Computed values

When monoclinic C12H14AgN3O3S in Pc is calculated with r2SCAN+rVV10, the mean Bader basin volume (Ag) is 22.0 Å³, the mean Bader basin volume (C) is 9.6 Å³, the mean Bader basin volume (O) is 17.5 Å³, the mean Bader basin volume (N) is 13.1 Å³, the mean Bader basin volume (H) is 5.8 Å³ and the mean Bader basin volume (S) is 5.0 Å³.
We ran r2SCAN meta-GGA on a neutral vacant strontium site (site 4 of 5) in tetragonal Sr14CaMg in P4/mmm (calculated in a cell of 32 atoms) and found that its density of states within about 0.4 eV of the Fermi level is 1.231 states/eV per atom.
When monoclinic SrNd2Te4 in P2/m is calculated with r2SCAN+rVV10, the lattice thermal conductivity along a at 300 K by the Boltzmann equation in r2SCAN is 3.04 W/(m K), the lattice thermal conductivity along b at 300 K by the Boltzmann equation in r2SCAN is 3.74 W/(m K), the lattice thermal conductivity along c at 300 K by the Boltzmann equation in r2SCAN is 2.36 W/(m K), the free path beyond which half of the heat is carried at 300 K by the Boltzmann equation in r2SCAN is 22.0 nm, the mean lattice thermal conductivity with one isotope of each element at 300 K by the Boltzmann equation in r2SCAN is 3.00 W/(m K) and the share of the heat-carrying phonons' scattering that is by four-phonon collisions at 300 K by the Boltzmann equation in r2SCAN is 8.0 %.
We ran DFT (PBEsol) on tetragonal Fr2CuF5 in P4/mmm (remark: doubtful: the cell's symmetry or starting geometry may have kept it from a lower structure) and found that its density of states within about 0.4 eV of the Fermi level is 0.298 states/eV per atom and its spin polarisation near the Fermi level is 63.57 %.
When a hydrogen interstitial in magnesium aluminate spinel in Fd-3m is calculated with r2SCAN with HSE06 band edges, the transition level above valence band (+1/-1) is 5.07 eV and the transition level below conduction band (+1/-1) is 2.11 eV.
When tetragonal AgAu2GaTe4 in I-42m is calculated with r2SCAN+rVV10, the states at the Fermi level per eV per atom of its element (Ag 4d) is 0.20, the states at the Fermi level per eV per atom of its element (Au 5d) is 0.39, the states at the Fermi level per eV per atom of its element (Ga 4s) is 0.018, the states at the Fermi level per eV per atom of its element (Ga 4p) is 0.075, the states at the Fermi level per eV per atom of its element (Te 5s) is 0.010 and the states at the Fermi level per eV per atom of its element (Te 5p) is 0.84.
We ran r2SCAN meta-GGA on monoclinic Mg2RhIr in Cm and found that its states at the Fermi level is 0.28 per eV per atom.
We ran r2SCAN meta-GGA on tetragonal Sr2RhO4 (distrontium rhodate) in I41/acd and found that its nearest neighbours (Rh–O) is 1.96 Å and its nearest neighbours (Sr–O) is 2.46 Å.
We ran r2SCAN meta-GGA on Zr3Mn8Zn in P3m1 and found that its largest spin moment within a sphere is 3.34 μB.
When scheelite-type yttrium orthovanadate is calculated with HSE06 hybrid DFT, the theoretical least direct gap is 4.40 eV and the theoretical band gap with spin-orbit coupling is 4.40 eV. Experiment gives YVO4 (I41/amd) a band gap of 3.5 eV (host of activated phosphor).
When triclinic SrMn23F48 in P1 is calculated with r2SCAN+U, the net magnetic moment is 0.07 μB per atom.
We ran DFT (PBEsol) on monoclinic PbCd3SeS3 in Cm and found that its volume is 27.3 Å³ per atom.
When monoclinic SrCeBr6 in C2/m is calculated with r2SCAN+rVV10, the effective density of valence states at 300 K is 2.6e+20 per cm³ and the distance to the next valence band is 0.01 eV.
When the (101) surface of AgCu2PS4 in I-4 is calculated with r2SCAN meta-GGA, the surface energy is 0.31 J/m².
When tetragonal CuMnS2 in P-4m2 is calculated with r2SCAN meta-GGA, the wavelength (dip in reflectance) is 700 nm and the reflectance (dip in reflectance) is 2 %.
When amorphous Zr48Ta29Al18Si5 oxide is calculated with r2SCAN+rVV10 (remark: a learned potential made the glass), the harmonic heat capacity (100 K) is 0.158 J/(g K), the harmonic heat capacity (150 K) is 0.245 J/(g K), the harmonic heat capacity (200 K) is 0.315 J/(g K), the harmonic heat capacity (250 K) is 0.368 J/(g K), the harmonic heat capacity (300 K) is 0.408 J/(g K) and the harmonic heat capacity (400 K) is 0.461 J/(g K).
When monoclinic EuLu2F8 in C2/m is calculated with r2SCAN meta-GGA, the electron density of states mass is 0.37 m_e, the effective density of conduction states at 300 K is 5.6e+18 per cm³, the distance to the next conduction band of its spin is 0.91 eV, the distance to the conduction bottom of the other spin is 0.17 eV and the distance to the next valence band of its spin is 0.00 eV.
We ran r2SCAN meta-GGA on tetragonal Ba2Al7Sn in P-4m2 and found that its mean Bader basin volume (Ba) is 27.1 Å³, its mean Bader basin volume (Al) is 22.6 Å³ and its mean Bader basin volume (Sn) is 33.5 Å³.
When a niobium-on-titanium substitution in anatase titanium dioxide in I41/amd is calculated with HSE06 hybrid DFT (remark: shallow levels aren't counted), the only stable charge is 1 e.
When orthorhombic (NH4)3Ta2(NH)3Cl7 in Cmcm is calculated with HSE06 hybrid DFT, the theoretical band gap is 3.33 eV.
When tetragonal NiRh4Ir4 in I4/mmm is calculated with r2SCAN meta-GGA, the plasma frequency is 5.12 eV, the rms Fermi velocity is 3.43 ×10⁵ m/s, the resistivity times mean free path is 6.96 ×10⁻¹⁶ Ω m², the lowest plasma frequency is 5.00 eV, the highest plasma frequency is 5.33 eV and the resistivity times mean free path along best axis is 6.04 ×10⁻¹⁶ Ω m².
When monoclinic NiPd2O2(SeO4) in C2/c is calculated with HSE06 hybrid DFT, the theoretical least direct gap is 1.00 eV.
We ran r2SCAN+rVV10 with HSE06 band edges on F-43m BeS(110) on I-42d CuGaSe2(101) and found that its valence offset (film less substrate) is -1.97 eV and its conduction offset (film less substrate) is 0.749 eV.
When orthorhombic Ba2Sb2O7 in Imma is calculated with r2SCAN meta-GGA, the electron density of states mass is 0.35 m_e, the effective density of conduction states at 300 K is 5.1e+18 per cm³, the distance to the next conduction band is 2.68 eV, the hole mass is 1.9 m_e, the hole density of states mass is 3.2 m_e and the effective density of valence states at 300 K is 1.4e+20 per cm³.
We ran r2SCAN meta-GGA on orthorhombic Sc4AuGa3 in Pmm2 and found that its electrons per atom (filled shells, Sc 3d) is 1.8, its band centre from the Fermi level (filled shells, Sc 3d) is -1.71 eV, its electrons per atom (filled shells, Au 5d) is 9.5, its band centre from the Fermi level (filled shells, Au 5d) is -5.45 eV, its electrons per atom (filled shells, Ga 4s) is 1.2 and its band centre from the Fermi level (filled shells, Ga 4s) is -6.54 eV.
We ran r2SCAN+rVV10 on amorphous Hf47Al31La13Si9 oxide (remark: a learned potential made the glass) and found that its density is 6.772 g/cm³, its Young's modulus is 128.679 GPa, its mean coordination of the cations is 5.751, its mean bond length is 2.078 Å and its formation energy is -3.532 eV/atom.
We ran r2SCAN+U on triclinic MgMnV(PO4)2F2 in P1 and found that its gap slope with pressure is 32.3 meV/GPa, its theoretical gap slope with log volume is -2.47 eV, its theoretical least direct gap slope with log volume is -2.48 eV, its log moment slope with log volume is 0.13 and its hydrostatic bulk modulus is 76.5 GPa.
When trigonal La9In3O2 in P-3m1 is calculated with r2SCAN meta-GGA, the elastic constant (C11) is 91.9 GPa, the elastic constant (C12) is 32.6 GPa, the elastic constant (C13) is 31.7 GPa, the elastic constant (C33) is 83.9 GPa, the elastic constant (C44) is 25.2 GPa and the elastic constant (C14) is -1.0 GPa.
When the (001) surface plane of orthorhombic YCuHfS4 in Imma (outermost layer Hf2S4, subsurface Cu, from the bulk band edges) is calculated with HSE06 hybrid DFT, the surface ionization energy is 5.93 eV.
We ran r2SCAN meta-GGA on orthorhombic Rh2AuZn3 in Cmmm and found that its density of states within about 0.2 eV of the Fermi level is 0.189 states/eV per atom.
When wurtzite-stannite Ag2ZnSiS4 is calculated with HSE06 hybrid DFT, the theoretical band gap is 2.54 eV. In the lab, Ag2ZnSiS4 (monoclinic, Pc) shows a band gap of 3.28 eV (direct).
We ran DFT (PBEsol) on a neutral Ni vacancy in Ru2CoNi2Al5 in P4/mmm (40-atom cell) (remark: doubtful) and found that its net spin moment of the cell is 1.598 μB.